DFT results

Task: estimate the r²SCAN + spin-orbit coupling result for holes in TeSe2 (P21) (remark: The undoped crystal's own electrons and holes change the coefficient by 10 μV/K or more up to 10¹⁸ per cm³ at 900 K, and the second set's often at heavier doping and lower temperature too. Those values hang on the gap, and on giving electrons and holes the same relaxation time. r2SCAN usually makes a gap too narrow. HSE06 gives these bands a gap of 1.25 eV).
Answer: Seebeck coefficient at 900 K and a carrier concentration of 1e+18 cm⁻³ 450 uV/K, Seebeck coefficient at 900 K and a carrier concentration of 1e+19 cm⁻³ 446 uV/K, Seebeck coefficient at 900 K and a carrier concentration of 1e+20 cm⁻³ 257 uV/K and Seebeck coefficient at 900 K and a carrier concentration of 1e+21 cm⁻³ 91 uV/K

Q: What does r²SCAN + spin-orbit coupling give for conduction electrons in YScWO6 (P-31c)?
A: The Seebeck coefficient at 900 K and a carrier concentration of 1e+18 cm⁻³ is -825 uV/K, the Seebeck coefficient at 900 K and a carrier concentration of 1e+19 cm⁻³ is -627 uV/K, the Seebeck coefficient at 900 K and a carrier concentration of 1e+20 cm⁻³ is -429 uV/K and the Seebeck coefficient at 900 K and a carrier concentration of 1e+21 cm⁻³ is -231 uV/K.

Task: estimate the HSE06 + spin-orbit coupling result for holes in dolomite-type barium titanium borate.
Answer: Seebeck coefficient at 900 K and a carrier concentration of 1e+18 cm⁻³ 766 uV/K, Seebeck coefficient at 900 K and a carrier concentration of 1e+19 cm⁻³ 568 uV/K, Seebeck coefficient at 900 K and a carrier concentration of 1e+20 cm⁻³ 370 uV/K and Seebeck coefficient at 900 K and a carrier concentration of 1e+21 cm⁻³ 180 uV/K

Task: estimate the r²SCAN + spin-orbit coupling result for holes in oxide argyrodite Li6O(PO4)Br (remark: The holes are so heavy that they may hop rather than move in bands, which the calculation assumes).
Answer: Seebeck coefficient at 900 K and a carrier concentration of 1e+18 cm⁻³ 943 uV/K, Seebeck coefficient at 900 K and a carrier concentration of 1e+19 cm⁻³ 744 uV/K, Seebeck coefficient at 900 K and a carrier concentration of 1e+20 cm⁻³ 546 uV/K and Seebeck coefficient at 900 K and a carrier concentration of 1e+21 cm⁻³ 348 uV/K

Q: What does r²SCAN + spin-orbit coupling give for holes in HfNb3O6 (R-3) (remark: The undoped crystal's own electrons and holes change the coefficient by 10 μV/K or more up to 10¹⁸ per cm³ at 900 K, and the second set's often at heavier doping and lower temperature too. Those values hang on the gap, and on giving electrons and holes the same relaxation time. r2SCAN usually makes a gap too narrow. HSE06 gives these bands a gap of 2.00 eV)?
A: The Seebeck coefficient at 900 K and a carrier concentration of 1e+18 cm⁻³ is 637 uV/K, the Seebeck coefficient at 900 K and a carrier concentration of 1e+19 cm⁻³ is 545 uV/K, the Seebeck coefficient at 900 K and a carrier concentration of 1e+20 cm⁻³ is 349 uV/K and the Seebeck coefficient at 900 K and a carrier concentration of 1e+21 cm⁻³ is 153 uV/K.

Q: What does HSE06 + spin-orbit coupling give for conduction electrons in MoSb2O6 (P-1)?
A: The Seebeck coefficient at 900 K and a carrier concentration of 1e+18 cm⁻³ is -661 uV/K, the Seebeck coefficient at 900 K and a carrier concentration of 1e+19 cm⁻³ is -463 uV/K, the Seebeck coefficient at 900 K and a carrier concentration of 1e+20 cm⁻³ is -264 uV/K and the Seebeck coefficient at 900 K and a carrier concentration of 1e+21 cm⁻³ is -72 uV/K.

Task: estimate the HSE06 + spin-orbit coupling result for holes in Ba3Hf2O7 (I4/mmm).
Answer: Seebeck coefficient at 900 K and a carrier concentration of 1e+18 cm⁻³ 862 uV/K, Seebeck coefficient at 900 K and a carrier concentration of 1e+19 cm⁻³ 664 uV/K, Seebeck coefficient at 900 K and a carrier concentration of 1e+20 cm⁻³ 466 uV/K and Seebeck coefficient at 900 K and a carrier concentration of 1e+21 cm⁻³ 268 uV/K

Task: estimate the r²SCAN + spin-orbit coupling result for holes in klockmannite CuSe (P63/mmc) (remark: The undoped crystal's own electrons and holes change the coefficient by 10 μV/K or more up to 10²¹ per cm³ at 300 K, up to 10²¹ at 600 K and up to 10²¹ at 900 K, and the second set's often at heavier doping and lower temperature too. Those values hang on the overlap, and on giving electrons and holes the same relaxation time. r2SCAN can close a real gap).
Answer: Seebeck coefficient at 900 K and a carrier concentration of 1e+18 cm⁻³ 25 uV/K, Seebeck coefficient at 900 K and a carrier concentration of 1e+19 cm⁻³ 25 uV/K, Seebeck coefficient at 900 K and a carrier concentration of 1e+20 cm⁻³ 24 uV/K and Seebeck coefficient at 900 K and a carrier concentration of 1e+21 cm⁻³ 21 uV/K

Q: What does r²SCAN + spin-orbit coupling give for holes in Ba3B6O11F2 (P21) (remark: The holes are so heavy that they may hop rather than move in bands, which the calculation assumes)?
A: The Seebeck coefficient at 900 K and a carrier concentration of 1e+18 cm⁻³ is 774 uV/K, the Seebeck coefficient at 900 K and a carrier concentration of 1e+19 cm⁻³ is 576 uV/K, the Seebeck coefficient at 900 K and a carrier concentration of 1e+20 cm⁻³ is 377 uV/K and the Seebeck coefficient at 900 K and a carrier concentration of 1e+21 cm⁻³ is 171 uV/K.

Q: What does r²SCAN + spin-orbit coupling give for conduction electrons in delta′-strontium metasilicate?
A: The Seebeck coefficient at 900 K and a carrier concentration of 1e+18 cm⁻³ is -532 uV/K, the Seebeck coefficient at 900 K and a carrier concentration of 1e+19 cm⁻³ is -336 uV/K and the Seebeck coefficient at 900 K and a carrier concentration of 1e+20 cm⁻³ is -154 uV/K.

Task: estimate the r²SCAN + spin-orbit coupling result for conduction electrons in 2H-silver indium oxide (P63/mmc) (remark: The undoped crystal's own electrons and holes change the coefficient by 10 μV/K or more up to 10¹⁹ per cm³ at 900 K, and the second set's often at heavier doping and lower temperature too. Those values hang on the gap, and on giving electrons and holes the same relaxation time. r2SCAN usually makes a gap too narrow. HSE06 gives these bands a gap of 1.64 eV).
Answer: Seebeck coefficient at 900 K and a carrier concentration of 1e+18 cm⁻³ -274 uV/K, Seebeck coefficient at 900 K and a carrier concentration of 1e+19 cm⁻³ -287 uV/K and Seebeck coefficient at 900 K and a carrier concentration of 1e+20 cm⁻³ -129 uV/K

Task: estimate the r²SCAN + spin-orbit coupling result for conduction electrons in BiGaS3 (Ama2).
Answer: Seebeck coefficient at 900 K and a carrier concentration of 1e+18 cm⁻³ -624 uV/K, Seebeck coefficient at 900 K and a carrier concentration of 1e+19 cm⁻³ -428 uV/K, Seebeck coefficient at 900 K and a carrier concentration of 1e+20 cm⁻³ -245 uV/K and Seebeck coefficient at 900 K and a carrier concentration of 1e+21 cm⁻³ -109 uV/K

Task: estimate the r²SCAN + spin-orbit coupling result for conduction electrons in AgCdInSe3 (Cm) (remark: The undoped crystal's own electrons and holes change the coefficient by 10 μV/K or more up to 10¹⁸ per cm³ at 600 K and up to 10¹⁹ at 900 K, and the second set's often at heavier doping and lower temperature too. Those values hang on the gap, and on giving electrons and holes the same relaxation time. r2SCAN usually makes a gap too narrow. HSE06 gives these bands a gap of 0.71 eV).
Answer: Seebeck coefficient at 900 K and a carrier concentration of 1e+18 cm⁻³ -91 uV/K and Seebeck coefficient at 900 K and a carrier concentration of 1e+19 cm⁻³ -118 uV/K

Task: estimate the HSE06 + spin-orbit coupling result for holes in La2Be2GeO7 (P-421m).
Answer: Seebeck coefficient at 900 K and a carrier concentration of 1e+18 cm⁻³ 752 uV/K, Seebeck coefficient at 900 K and a carrier concentration of 1e+19 cm⁻³ 554 uV/K, Seebeck coefficient at 900 K and a carrier concentration of 1e+20 cm⁻³ 356 uV/K and Seebeck coefficient at 900 K and a carrier concentration of 1e+21 cm⁻³ 167 uV/K

Task: estimate the r²SCAN + spin-orbit coupling result for holes in Ba2HfTe2S2 (I4/mmm) (remark: The undoped crystal's own electrons and holes change the coefficient by 10 μV/K or more up to 10¹⁸ per cm³ at 300 K, up to 10¹⁹ at 600 K and up to 10²⁰ at 900 K, and the second set's often at heavier doping and lower temperature too. Those values, of which some even have their sign reversed, hang on the gap, and on giving electrons and holes the same relaxation time. r2SCAN usually makes a gap too narrow. HSE06 gives these bands a gap of 0.56 eV).
Answer: Seebeck coefficient at 900 K and a carrier concentration of 1e+18 cm⁻³ -68 uV/K, Seebeck coefficient at 900 K and a carrier concentration of 1e+19 cm⁻³ 23 uV/K, Seebeck coefficient at 900 K and a carrier concentration of 1e+20 cm⁻³ 192 uV/K and Seebeck coefficient at 900 K and a carrier concentration of 1e+21 cm⁻³ 92 uV/K

Task: estimate the HSE06 + spin-orbit coupling result for holes in tin(II) sulfate (Pnma).
Answer: Seebeck coefficient at 900 K and a carrier concentration of 1e+18 cm⁻³ 766 uV/K, Seebeck coefficient at 900 K and a carrier concentration of 1e+19 cm⁻³ 568 uV/K, Seebeck coefficient at 900 K and a carrier concentration of 1e+20 cm⁻³ 370 uV/K and Seebeck coefficient at 900 K and a carrier concentration of 1e+21 cm⁻³ 178 uV/K